[r2SCAN] K2Na8O5 (C2/m): net moment = 0.00 μB per formula unit
[r2SCAN] UPSe (P4/nmm) (remark: the magnetic order is undecided): net moment = 2.49 μB per formula unit